* ZnBeS2 [Pna21]: a learned potential, harmonic, at constant volume, on a structure that the potential relaxed and DFT didn't harmonic vibrational heat capacity at T = 298 K using a machine-learning force field (MLFF) 80.8 J/(mol K)